Simulation summary

Within r2SCAN+rVV10, amorphous H48Si30C17N5 at 2.214 g/cm³ (remark: a learned potential made the glass) is found to have a pressure of 7.2 GPa.
A Sb antisite on the Te site (Sb(Te)) in SrLaSbTe (R3m) was studied in r2SCAN+rVV10 with HSE06 band edges, where its transition level above valence band (0/-1) equals 0.03 eV and its transition level below conduction band (0/-1) equals 0.89 eV.
Pb3Sn2S5 (R-3m) was studied in PBEsol, where its lowest optical phonon at the zone centre (negative if imaginary) equals 31.16 cm⁻¹.
Within PBEsol, Sn2Ge2As3P (C2) is found to have a formation energy of 0.13 eV per atom.
An Al atom occupying a Ga lattice site adjacent to an In atom occupying a Ga lattice site (Al(Ga)–In(Ga)) in β-gallium sesquioxide (C2/m) was studied in PBE0, where its binding energy (positive if they attract) (Al_Ga(0) + In_Ga(0) → Al_Ga–In_Ga(0)) equals 0.03 eV.
Within r2SCAN with HSE06 band edges, H at an interstitial site (H(i)) in Lu6Ge4O17 (P2/c) (Δμ at the growth limit of lowest defect ΔHf) is found to have a formation energy with Fermi level at valence band top (charge +1) of -1.99 eV and a formation energy with Fermi level at valence band top (charge -1) of 5.39 eV.
Within r2SCAN+U+rVV10, RbTl3Cr2Cl9 (P-3m1) is found to have a band centre from the valence band top (filled shells, Cr 3d) of -3.18 eV, an electrons per atom (filled shells, Cl 3p) of 5.5 and a band centre from the valence band top (filled shells, Cl 3p) of -3.64 eV.
Within r2SCAN, CuAl2Cr3S8 (R3m) is found to have a rms displacement along one axis at 0 K (Cu) of 0.047 Å, a rms displacement along one axis at 0 K (Al) of 0.050 Å, a rms displacement along one axis at 0 K (Cr) of 0.041 Å and a rms displacement along one axis at 0 K (S) of 0.047 Å.
Within r2SCAN + SOC, CoRhZnSn (F-43m) is found to have a magnetic anisotropy constant of -0.44 MJ/m³ and a magnetic anisotropy energy of -0.16 meV per magnetic atom.
Within r2SCAN+rVV10, monoclinic B4C(010)/B1 CdO(100) is found to have a work of separation of 3.26 J/m², a shortest distance across of 1.39 Å and an interface dipole of 0.91 eV.
KCeBr3 (C2/m) was studied in r2SCAN+U, where its energy above hull equals 31 meV/atom and its density equals 3.91 g/cm³.
Within r2SCAN, SrV2O6 (strontium metavanadate) (C2/m) is found to have a lowest optical phonon at the zone centre (negative if imaginary) of 86.65 cm⁻¹, a mean electronic relative permittivity of 4.557 and a long-wavelength refractive index (mean over directions) of 2.135.